Simulation summary

NiPtO2 in Pmna, orthorhombic was studied in r²SCAN+U, where its volume of the unit cell (Z = 2) equals 95.52 Å³ and its volume per atom equals 11.94 Å³.
PrRu2B2 in Fddd, orthorhombic was studied in r2SCAN meta-GGA, where its cell volume V equals 597.2 Å³, its number of formula units Z equals 8 and its volume per atom equals 14.93 Å³.
zinc blende GaN in F-43m, cubic was studied in DFT-LDA, where its conventional cell volume (8 atoms) equals 89.35 Å³ and its volume per atom equals 11.17 Å³.
Within r²SCAN+rVV10, ScH2Cl3 in P63/mmc, hexagonal is found to have a cell volume V (12 atoms) of 269.4 Å³.
Within vdW-DF2, chalcopyrite CdGeP2 in I-42d is found to have a cell volume V of 401.3 Å³ and a number of atoms in the cell of 16.
Within r2SCAN meta-GGA, Li2EuCu2 in I4/mmm, tetragonal is found to have a cell volume of 193.7 Å³, a number of atoms in the cell of 10 and a volume per atom of 19.37 Å³.
Within PET-OMat-S (machine-learned potential), ScV3Ir12 in Im-3m, cubic is found to have a unit cell volume (32 atoms) of 461.3 Å³.
Fe6ZnSi in P4/mmm, tetragonal was studied in PET-OMat-S (machine-learned potential), where its volume of the conventional unit cell equals 91.33 Å³ and its number of formula units Z equals 1.
Within HSE06 hybrid DFT, Sr4AuHg3 in Pmm2, orthorhombic is found to have a cell volume of 267.6 Å³ and a number of formula units Z of 1.
Within r2SCAN meta-GGA, Y5RhAu4 in P4/mmm is found to have a unit cell volume of 224.3 Å³ and a number of atoms in the cell of 10.
Within CHGNet 0.3.0 (machine-learned potential), antiperovskite Sc3InB in Pm-3m, cubic is found to have a volume of the conventional unit cell (Z = 1) of 101.6 Å³.
Sr3In2P4 in Pnnm, orthorhombic was studied in GGA-PBEsol, where its unit cell volume (18 atoms) equals 469.4 Å³.